Q: What does r²SCAN+rVV10 with HSE06 band edges give for the P4$_2$/mnm TiO$_2$ (100)/Pnma SnSe (100) interface?
A: The valence band lineup (TiO$_2$ measured from SnSe) is -3.11 eV and the conduction band lineup (TiO$_2$ measured from SnSe) is -0.713 eV.

Q: What does r²SCAN+rVV10 with HSE06 band edges give for P-3m1 BaMg2Sb2(0001) on R-3 Ba2BiSbO6(0001)?
A: The valence band lineup (BaMg$_2$Sb$_2$ measured from Ba$_2$BiSbO$_6$) is 1.51 eV.

Q: What does r²SCAN+rVV10 with HSE06 band edges give for MgGeAs2(110) grown on Tl2PtCl6(100)?
A: The valence band lineup (MgGeAs$_2$ measured from Tl$_2$PtCl$_6$) is 2.05 eV and the conduction band lineup (MgGeAs$_2$ measured from Tl$_2$PtCl$_6$) is 0.998 eV.

Task: estimate the r²SCAN+rVV10 with HSE06 band edges result for the I4$_1$/amd TbAsO$_4$ (100)/P6$_3$/mmc MoTe$_2$ (0001) interface (remark: 4f levels left out).
Answer: valence band lineup (TbAsO$_4$ measured from MoTe$_2$) -3.86 eV and conduction band lineup (TbAsO$_4$ measured from MoTe$_2$) 0.932 eV

Task: estimate the r²SCAN+rVV10 with HSE06 band edges result for the Pnma CaMnO$_3$ (010)/P2$_1$ HfZrO$_4$ (001) [ferroelectric hafnia (100)] interface.
Answer: valence band lineup (CaMnO$_3$ measured from HfZrO$_4$) 1.45 eV and conduction band lineup (CaMnO$_3$ measured from HfZrO$_4$) -2.36 eV

Task: estimate the r²SCAN+rVV10 with HSE06 band edges result for the F$\bar{4}$3m CdSe (110)/P4$_1$2$_1$2 SiO$_2$ (100) interface.
Answer: valence band lineup (CdSe measured from SiO$_2$) 3.27 eV and conduction band lineup (CdSe measured from SiO$_2$) -2.89 eV

Task: estimate the r²SCAN+rVV10 with HSE06 band edges result for the Fm$\bar{3}$m CaF$_2$ (111)/P6$_3$/mmc BN (0001) interface, fit 2.
Answer: valence band lineup (CaF$_2$ measured from BN) -2.95 eV and conduction band lineup (CaF$_2$ measured from BN) 1.02 eV

Task: estimate the r²SCAN+rVV10 with HSE06 band edges result for the Fm$\bar{3}$m Cs$_2$ZrCl$_6$ (111)/P$\bar{3}$m1 CaCd$_2$As$_2$ (0001) interface.
Answer: valence band lineup (Cs$_2$ZrCl$_6$ measured from CaCd$_2$As$_2$) -4.38 eV and conduction band lineup (Cs$_2$ZrCl$_6$ measured from CaCd$_2$As$_2$) -0.365 eV